{"formula": "tetragonal Mg₂InSn₂", "sg": "#127", "xc": "r2SCAN meta-GGA", "elastic constant (C11) [GPa]": 53.8, "elastic constant (C12) [GPa]": 50.8, "elastic constant (C13) [GPa]": 26.1, "elastic constant (C33) [GPa]": 108, "elastic constant (C44) [GPa]": 11.1, "elastic constant (C66) [GPa]": 20.0}
{"formula": "SrCo2B2", "sg": "I4/mmm", "xc": "r2SCAN meta-GGA", "elastic constant (C11) [GPa]": 286, "elastic constant (C12) [GPa]": 66.1, "elastic constant (C13) [GPa]": 42.8, "elastic constant (C33) [GPa]": 160, "elastic constant (C44) [GPa]": 46.9, "elastic constant (C66) [GPa]": 123}
{"formula": "orthorhombic LiCe₂HO₃", "sg": "#71", "xc": "r2SCAN meta-GGA", "elastic constant (C11) [GPa]": 250, "elastic constant (C12) [GPa]": 48.5, "elastic constant (C13) [GPa]": 83.3, "elastic constant (C22) [GPa]": 243, "elastic constant (C23) [GPa]": 82.0, "elastic constant (C33) [GPa]": 260}
{"formula": "orthorhombic La₃Rh₂Ge₃", "sg": "#63", "xc": "r2SCAN meta-GGA", "elastic constant (C11) [GPa]": 132, "elastic constant (C12) [GPa]": 58.9, "elastic constant (C13) [GPa]": 70.1, "elastic constant (C22) [GPa]": 96.0, "elastic constant (C23) [GPa]": 51.7, "elastic constant (C33) [GPa]": 130}
{"formula": "Sc2ZrTiP4", "sg": "P2/m", "xc": "r2SCAN meta-GGA", "elastic constant (C44) [GPa]": 98.8, "elastic constant (C55) [GPa]": 98.0, "elastic constant (C66) [GPa]": 78.6, "elastic constant (C15) [GPa]": -29.0, "elastic constant (C25) [GPa]": 29.3, "elastic constant (C35) [GPa]": -0.1}
{"formula": "Mg2FePt5", "sg": "Pbam", "xc": "r2SCAN meta-GGA", "elastic constant (C44) [GPa]": 91.8, "elastic constant (C55) [GPa]": 99.8, "elastic constant (C66) [GPa]": 42.5}
{"formula": "monoclinic La₄As₂TeSe", "sg": "#10", "xc": "r²SCAN+rVV10", "elastic constant (C11) [GPa]": 120, "elastic constant (C12) [GPa]": 36.5, "elastic constant (C13) [GPa]": 53.0, "elastic constant (C22) [GPa]": 120, "elastic constant (C23) [GPa]": 52.8, "elastic constant (C33) [GPa]": 99.1}
{"formula": "monoclinic Zn(BF₄)F", "sg": "#15", "xc": "r2SCAN meta-GGA", "elastic constant (C44) [GPa]": 13.3, "elastic constant (C55) [GPa]": 39.3, "elastic constant (C66) [GPa]": 11.6, "elastic constant (C15) [GPa]": 15.5, "elastic constant (C25) [GPa]": -4.8, "elastic constant (C35) [GPa]": -17.1}
{"formula": "triclinic Tl₂UTe₂O₈", "sg": "#2", "xc": "r2SCAN meta-GGA", "elastic constant (C11) [GPa]": 39.1, "elastic constant (C12) [GPa]": 15.0, "elastic constant (C13) [GPa]": 11.6, "elastic constant (C22) [GPa]": 52.7, "elastic constant (C23) [GPa]": 13.1, "elastic constant (C33) [GPa]": 53.5}
{"formula": "monoclinic Ba₂Sr₃Au₂", "sg": "#12", "xc": "r2SCAN meta-GGA", "elastic constant (C46) [GPa]": -0.8}
{"formula": "orthorhombic Sr₂CaPd", "sg": "#62", "xc": "r2SCAN meta-GGA", "elastic constant (C44) [GPa]": 5.1, "elastic constant (C55) [GPa]": 15.4, "elastic constant (C66) [GPa]": 13.0}
{"formula": "orthorhombic TiPt₅", "sg": "#65", "xc": "r2SCAN meta-GGA", "elastic constant (C44) [GPa]": 93.6, "elastic constant (C55) [GPa]": 131, "elastic constant (C66) [GPa]": 121}
{"formula": "triclinic C₂₂H₃₂S₄", "sg": "#2", "xc": "r²SCAN+rVV10", "elastic constant (C45) [GPa]": 1.0, "elastic constant (C46) [GPa]": 0.6, "elastic constant (C56) [GPa]": 3.2}
{"formula": "orthorhombic PdAu₂Zn₄", "sg": "#65", "xc": "r2SCAN meta-GGA", "elastic constant (C11) [GPa]": 136, "elastic constant (C12) [GPa]": 116, "elastic constant (C13) [GPa]": 108, "elastic constant (C22) [GPa]": 190, "elastic constant (C23) [GPa]": 78.1, "elastic constant (C33) [GPa]": 161}
{"formula": "monoclinic Hg₂O(NO₃)", "sg": "#14", "xc": "r²SCAN+rVV10", "elastic constant (C44) [GPa]": 11.1, "elastic constant (C55) [GPa]": 19.6, "elastic constant (C66) [GPa]": 7.5, "elastic constant (C15) [GPa]": -16.7, "elastic constant (C25) [GPa]": -12.5, "elastic constant (C35) [GPa]": -12.8}
{"formula": "triclinic KH₂C₁₀O₈S₄", "sg": "#2", "xc": "r2SCAN meta-GGA", "elastic constant (C44) [GPa]": 12.9, "elastic constant (C55) [GPa]": 16.6, "elastic constant (C66) [GPa]": 9.7, "elastic constant (C14) [GPa]": -4.0, "elastic constant (C15) [GPa]": -6.4, "elastic constant (C16) [GPa]": 5.6}
{"formula": "rhombohedral Ga₂CrVO₆", "sg": "#146", "xc": "r²SCAN+U", "elastic constant (C15) [GPa]": 19.1}
{"formula": "tetragonal RbPb₂Br₅", "sg": "#140", "xc": "r²SCAN+rVV10", "elastic constant (C11) [GPa]": 41.6, "elastic constant (C12) [GPa]": 22.2, "elastic constant (C13) [GPa]": 11.6, "elastic constant (C33) [GPa]": 24.4, "elastic constant (C44) [GPa]": 11.8, "elastic constant (C66) [GPa]": 19.0}
{"formula": "monoclinic Sc₃Ti₂TaN₆", "sg": "#12", "xc": "r2SCAN meta-GGA", "elastic constant (C46) [GPa]": 20.1}
{"formula": "monoclinic AgPtTe₄", "sg": "#10", "xc": "r²SCAN+rVV10", "elastic constant (C11) [GPa]": 76.7, "elastic constant (C12) [GPa]": 45.0, "elastic constant (C13) [GPa]": 28.0, "elastic constant (C22) [GPa]": 127, "elastic constant (C23) [GPa]": 26.7, "elastic constant (C33) [GPa]": 72.6}
{"formula": "triclinic FeSb₂F₈", "sg": "#2", "xc": "r²SCAN+U+rVV10", "elastic constant (C11) [GPa]": 48.4, "elastic constant (C12) [GPa]": 25.5, "elastic constant (C13) [GPa]": 20.8, "elastic constant (C22) [GPa]": 59.2, "elastic constant (C23) [GPa]": 43.2, "elastic constant (C33) [GPa]": 96.1}
{"formula": "RbGdW2O8", "sg": "C2/c", "xc": "r2SCAN meta-GGA", "elastic constant (C44) [GPa]": 57.2, "elastic constant (C55) [GPa]": 55.1, "elastic constant (C66) [GPa]": 43.4, "elastic constant (C15) [GPa]": -1.2, "elastic constant (C25) [GPa]": 13.4, "elastic constant (C35) [GPa]": 19.4}
{"formula": "Ba3GaAs", "sg": "C2/m", "xc": "r²SCAN+rVV10", "remark": "elastically unstable", "elastic constant (C11) [GPa]": 36.9, "elastic constant (C12) [GPa]": 8.1, "elastic constant (C13) [GPa]": 18.8, "elastic constant (C22) [GPa]": 45.3, "elastic constant (C23) [GPa]": 15.1, "elastic constant (C33) [GPa]": 39.6}
{"formula": "monoclinic Y₆N₅", "sg": "#12", "xc": "r2SCAN meta-GGA", "elastic constant (C44) [GPa]": 97.6, "elastic constant (C55) [GPa]": 99.9, "elastic constant (C66) [GPa]": 103, "elastic constant (C15) [GPa]": 6.2, "elastic constant (C25) [GPa]": -2.3, "elastic constant (C35) [GPa]": 0.8}
{"formula": "orthorhombic Sc₂ZrRh₃Ge₃", "sg": "#38", "xc": "r2SCAN meta-GGA", "elastic constant (C44) [GPa]": 79.8, "elastic constant (C55) [GPa]": 82.9, "elastic constant (C66) [GPa]": 87.8}
{"formula": "Gd3SbO3", "sg": "C2/m", "xc": "r2SCAN meta-GGA", "elastic constant (C44) [GPa]": 43.4, "elastic constant (C55) [GPa]": 48.4, "elastic constant (C66) [GPa]": 44.2, "elastic constant (C15) [GPa]": 5.0, "elastic constant (C25) [GPa]": 2.9, "elastic constant (C35) [GPa]": -7.8}
{"formula": "monoclinic Ca₃Al₂P₄", "sg": "#15", "xc": "r2SCAN meta-GGA", "elastic constant (C46) [GPa]": -6.5}
{"formula": "orthorhombic BaInSb", "sg": "#62", "xc": "r²SCAN+rVV10", "elastic constant (C11) [GPa]": 49.4, "elastic constant (C12) [GPa]": 20.5, "elastic constant (C13) [GPa]": 18.4, "elastic constant (C22) [GPa]": 60.2, "elastic constant (C23) [GPa]": 26.4, "elastic constant (C33) [GPa]": 55.7}
{"formula": "hexagonal Ti₂PtP₂", "sg": "#194", "xc": "r2SCAN meta-GGA", "elastic constant (C11) [GPa]": 260, "elastic constant (C12) [GPa]": 229, "elastic constant (C13) [GPa]": 97.4, "elastic constant (C33) [GPa]": 175, "elastic constant (C44) [GPa]": 61.1}
{"formula": "monoclinic ZnAl₄O₇", "sg": "#15", "xc": "r2SCAN meta-GGA", "elastic constant (C11) [GPa]": 213, "elastic constant (C12) [GPa]": 79.5, "elastic constant (C13) [GPa]": 120, "elastic constant (C22) [GPa]": 210, "elastic constant (C23) [GPa]": 150, "elastic constant (C33) [GPa]": 234}
{"formula": "hexagonal BaNb₁₀SiO₁₉", "sg": "#173", "xc": "r2SCAN meta-GGA", "elastic constant (C11) [GPa]": 325, "elastic constant (C12) [GPa]": 113, "elastic constant (C13) [GPa]": 122, "elastic constant (C33) [GPa]": 265, "elastic constant (C44) [GPa]": 122}
{"formula": "monoclinic Ho₄O₄(BO₃)Cl", "sg": "#14", "xc": "r2SCAN meta-GGA", "elastic constant (C44) [GPa]": 99.0, "elastic constant (C55) [GPa]": 36.2, "elastic constant (C66) [GPa]": 35.7, "elastic constant (C15) [GPa]": -8.5, "elastic constant (C25) [GPa]": -11.6, "elastic constant (C35) [GPa]": -32.9}